Simulation summary

compound & symmetry & system & method & result & observed \\
\hline
Hf$_{4}$GeSb$_{7}$ & Pm, #6 & - & r2SCAN & density 9.82 g/cm³; energy above competing phases 6 meV/atom; cohesive energy 4.40 eV/atom; states at Fermi level 0.29 per eV per atom & - \\
rhombohedral CsGeBr3 & R3m & - & optB86b-vdW & density 4.28 g/cm³; energy above competing phases -18 meV/atom & - \\
Pb$_{3}$CaBr$_{8}$ & R$\bar{3}$m, #166 & - & r²SCAN+rVV10 & density 5.24 g/cm³; energy above competing phases 33 meV/atom; cohesive energy 3.28 eV/atom & - \\
B$_{4}$CO$_{4}$ & I$\bar{4}$, #82 & - & r2SCAN & density 3.30 g/cm³; cohesive energy 6.70 eV/atom & - \\
Co$_{3}$Ta$_{5}$ & I4/mcm, #140 & - & PBE & density 14.63 g/cm³; cohesive energy 7.11 eV/atom; states at Fermi level 1.32 per eV per atom & - \\
Sc4(SO3)(SO4)5 & P1 & - & r2SCAN & density 2.47 g/cm³; energy above competing phases 35 meV/atom; cohesive energy 5.22 eV/atom & - \\
Nb2Ru & I4/mmm & - & r2SCAN & density 9.60 g/cm³; cohesive energy 6.61 eV/atom; states at Fermi level 0.80 per eV per atom & - \\
Al$_{2}$ScLaO$_{6}$ & C2/c, #15 & - & PBE & density 4.35 g/cm³; energy above competing phases -16 meV/atom; cohesive energy 6.68 eV/atom & - \\
NbSnSe$_{2}$ & P6$_{3}$/mmc, #194 & - & r²SCAN+rVV10 & density 6.58 g/cm³; energy above competing phases 4 meV/atom; cohesive energy 4.69 eV/atom; states at Fermi level 0.27 per eV per atom & - \\
C-type CrP$_{3}$O$_{9}$ & Cc, #9 & - & r²SCAN+U & density 3.09 g/cm³; energy above competing phases -45 meV/atom & - \\
hexagonal Cu$_{5}$Gd & - & - & r2SCAN & density 8.95 g/cm³; cohesive energy 4.08 eV/atom; states at Fermi level 0.57 per eV per atom & - \\
LiBiO2 & Pnma & - & r²SCAN+D4 & density 7.35 g/cm³; energy above competing phases 42 meV/atom & - \\
Bi$_{2}$Sr$_{2}$Ra$_{4}$O$_{11}$ & I4/mmm, #139 & - & r2SCAN & density 8.00 g/cm³; cohesive energy 4.64 eV/atom & - \\
CuNa$_{2}$Br$_{4}$ & C2/m, #12 & - & r2SCAN & density 3.61 g/cm³; energy above competing phases 30 meV/atom; cohesive energy 2.81 eV/atom & - \\
trirutile VTa$_{2}$O$_{6}$ & - & - & PBE & density 8.03 g/cm³; energy above competing phases 13 meV/atom; cohesive energy 7.12 eV/atom & - \\
ZnMnCr$_{3}$B$_{5}$ & Cmcm, #63 & - & r2SCAN & density 6.24 g/cm³; energy above competing phases 74 meV/atom; cohesive energy 4.91 eV/atom; states at Fermi level 0.45 per eV per atom & - \\
beta′-MoO$_{3}$ & P2$_{1}$/c, #14 & - & r²SCAN+rVV10 & density 4.68 g/cm³; energy above competing phases -43 meV/atom; cohesive energy 5.73 eV/atom & MoO3 (molybdite, orthorhombic, Pnma): density 4.692 g/cm³ (294 K); MoO3 (orthorhombic, Pnma): cohesive energy 2136 kJ/mol, or 5.535 eV per atom (atomization energy at 0 K) \\
Pt$_{3}$Th$_{4}$La$_{3}$ & P6$_{3}$mc, #186 & - & r2SCAN & density 10.97 g/cm³; energy above competing phases 21 meV/atom; cohesive energy 6.06 eV/atom; states at Fermi level 0.99 per eV per atom & - \\
CsTaO3 & P4/nmm & - & r2SCAN & density 6.40 g/cm³; cohesive energy 6.19 eV/atom & - \\
PtSrP & P$\bar{6}$m2, #187 & - & r2SCAN & density 7.89 g/cm³; energy above competing phases 16 meV/atom; cohesive energy 4.87 eV/atom; states at Fermi level 0.39 per eV per atom & - \\
Cu$_{2}$Co$_{3}$LaAs$_{3}$ & Cmcm, #63 & NM calculation & r2SCAN & density 8.16 g/cm³; cohesive energy 4.20 eV/atom; states at Fermi level 0.62 per eV per atom & - \\
α-Cr & - & NM calculation & r2SCAN & density 7.63 g/cm³; cohesive energy 3.23 eV/atom; states at Fermi level 0.59 per eV per atom & Cr (bcc, Im-3m): density 7.16 g/cm³, cohesive energy 95 kcal/mol, or 4.12 eV per atom (heat of sublimation) \\
ThMn2Be2 & I4/mmm & - & r2SCAN & density 7.25 g/cm³; energy above competing phases 188 meV/atom; cohesive energy 3.96 eV/atom; states at Fermi level 0.54 per eV per atom & - \\
AsTeI & Pnma, #62 & - & r²SCAN+rVV10 & density 5.73 g/cm³; energy above competing phases -30 meV/atom; cohesive energy 2.46 eV/atom & - \\